Hf3Zr2C3N2 (Cm), B_C (site 3 of 3), substitution level 1/9
functional: r²SCAN
density of states within about 0.4 eV of the Fermi energy: 0.199 states/eV per atom

CrPt5P (P4/mmm), Co_Cr, substitution level 1/4
functional: OFR2
density of states within about 0.4 eV of the Fermi energy: 0.659 states/eV per atom
near-EF spin polarization: 48.45 %
total spin moment ms of the cell: 12.75 μ_B
largest on-site spin moment: 3.215 μ_B

La2Zn2Al4SiGe (Amm2)
functional: HISS
density of states within about 0.4 eV of the Fermi energy: 0.377 states/eV per atom
ΔE_mix vs. I4mm LaZnAl2Si and I4mm LaZnAl2Ge: -0.069 meV per atom

Sr5Bi3O (Fmmm), Sr_Bi (q = 0) (site 1 of 3), supercell size: 36 atoms
functional: r²SCAN
remark: doubtful: the average over energy may be far from the value at the Fermi level itself, and can even change the other way
density of states within about 0.4 eV of the Fermi energy: 0.229 states/eV per atom

Ir2RhGa6 (P-3m1), Si_Ga (next to 4 Ir), substitution level 1/24
functional: PBEsol
density of states within about 0.4 eV of the Fermi energy: 0.425 states/eV per atom

La8Sc2Sb2SeS3 (C2/m), on the lattice of La8Al2Sb2SeS3
functional: r²SCAN
density of states within about 0.4 eV of the Fermi energy: 1.021 states/eV per atom

Ag3CuBr8 (R-3m), at 1 GPa
functional: r²SCAN
density of states within about 0.4 eV of the Fermi energy: 0.838 states/eV per atom

ZrVPt2Se8 (P2/m)
functional: HSE06
density of states within about 0.4 eV of the Fermi energy: 0.244 states/eV per atom
near-EF spin polarization: 33.21 %
largest on-site spin moment: 1.799 μ_B

W2NiIr3Co2 (Pm)
functional: r²SCAN
remark: doubtful: the cells may be in different spin or electronic states, so their differences needn't come from the stated change
density of states within about 0.4 eV of the Fermi energy: 0.740 states/eV per atom
ΔE_mix vs. Ama2 WIr2Co and Ama2 WNi2Co: 40.35 meV per atom

CrV2WN4 (P-6m2), P-6m2 atomic arrangement with 9% mixed pairs
functional: r²SCAN
density of states within about 0.4 eV of the Fermi energy: 0.512 states/eV per atom
ΔE relative to the P-6m2 ordered structure (18% unlike pairs): 9.770 meV per atom

GeC2P4 (Pn-3m)
functional: PBEsol
density of states within about 0.4 eV of the Fermi energy: 0.899 states/eV per atom

alpha-molybdenum diboride (P6/mmm), N_B, 2.78% N-doped
functional: PBEsol
density of states within about 0.4 eV of the Fermi energy: 0.412 states/eV per atom

elemental ruthenium (Ru) (Cmcm)
functional: r2SCAN+SOC
density of states within about 0.4 eV of the Fermi energy: 0.790 states/eV per atom

manganese diboride (MnB2) (P6/mmm), W_Mn, substitution level 1/8
functional: LDA
remark: not the ground state
density of states within about 0.4 eV of the Fermi energy: 0.456 states/eV per atom
near-EF spin polarization: -4.08 %
total spin moment ms of the cell: 11.57 μ_B
largest on-site spin moment: 1.663 μ_B

MoReS2Te2 (Imm2), -0.8% (001) biaxial strain
functional: r²SCAN
density of states within about 0.4 eV of the Fermi energy: 0.391 states/eV per atom
E_strain: 0.933 meV per atom
⟨σ∥⟩ (tension positive): -0.801 GPa

ScPtGe (Pnma), Pt_Ge (q = 0), supercell size: 24 atoms
functional: r2SCAN+SOC
density of states within about 0.4 eV of the Fermi energy: 0.450 states/eV per atom

PtPd2Zn (Pmmm), on the lattice of PtPd2Al
functional: vdW-DF-cx
density of states within about 0.4 eV of the Fermi energy: 0.838 states/eV per atom

VWBC (Pmn21), 1 + 1 superlattice
functional: r2SCAN-L
density of states within about 0.4 eV of the Fermi energy: 0.325 states/eV per atom

D019 MoIr3, Si_Ir, substitution level 1/18
functional: r2SCAN+rVV10
density of states within about 0.4 eV of the Fermi energy: 0.640 states/eV per atom

La2Ir4RhGe3 (C222), Ag substituting for Ir (site 1 of 3), 1 in 12
functional: HSEsol
density of states within about 0.4 eV of the Fermi energy: 0.460 states/eV per atom

Pd8Ga6SnGe (R3), +1% (0001) biaxial strain
functional: BEEF-vdW
density of states within about 0.4 eV of the Fermi energy: 0.242 states/eV per atom
E_strain: 1.723 meV per atom
⟨σ∥⟩ (tension positive): 1.647 GPa

TiCu2 (Cmcm), (100) face, film 11.8 angstroms in thickness
functional: HSE06
density of states within about 0.4 eV of the Fermi energy: 0.680 states/eV per atom

Sr2MgAl2In (Cm)
functional: HSE06
density of states within about 0.4 eV of the Fermi energy: 0.371 states/eV per atom
ΔE_mix vs. Cm Sr2MgIn3 and Cm Sr2MgAl3: 10.03 meV per atom

MnCu3Fe6Al6 (C2), +0.5% (010) biaxial strain
functional: PBEsol
density of states within about 0.4 eV of the Fermi energy: 0.980 states/eV per atom
near-EF spin polarization: -0.93 %
largest on-site spin moment: 2.002 μ_B
E_strain: 0.581 meV per atom
⟨σ∥⟩ (tension positive): 1.819 GPa

Sr2PdZn5 (P2_1/m), Cu_Zn (3-fold site), substitution level 1/20
functional: optPBE-vdW
density of states within about 0.4 eV of the Fermi energy: 0.469 states/eV per atom

SrHfZr2N4 (R3m), V_Sr (q = 0), supercell size: 32 atoms
functional: PBEsol
density of states within about 0.4 eV of the Fermi energy: 0.220 states/eV per atom

MnPtNi6 (P4/mmm), 2 + 2 superlattice
functional: HSE06
density of states within about 0.4 eV of the Fermi energy: 0.349 states/eV per atom
near-EF spin polarization: -35.04 %
largest on-site spin moment: 3.873 μ_B

VZr5C6 (C2/m)
functional: BEEF-vdW
density of states within about 0.4 eV of the Fermi energy: 0.293 states/eV per atom

MnFeCo2Ni4 (P-4m2), Mo substituting for Mn, 1 in 4
functional: r2SCAN+rVV10
density of states within about 0.4 eV of the Fermi energy: 0.678 states/eV per atom
near-EF spin polarization: -34.50 %
total spin moment ms of the cell: 44.1 μ_B
largest on-site spin moment: 3.535 μ_B

MoRuRhCo (Pm)
functional: HSE06
density of states within about 0.4 eV of the Fermi energy: 0.513 states/eV per atom

diindium selenide (In2Se) (C2/m), Cd_In (next to 4 In and 2 Se), substitution level 1/16
functional: vdW-DF-C09
density of states within about 0.4 eV of the Fermi energy: 0.218 states/eV per atom

HfZr4N5 (I4/mmm), Nb substituting for Zr (site 2 of 2), 25% Nb
functional: LAK
remark: doubtful: the average over energy may be far from the value at the Fermi level itself, and can even change the other way
density of states within about 0.4 eV of the Fermi energy: 0.318 states/eV per atom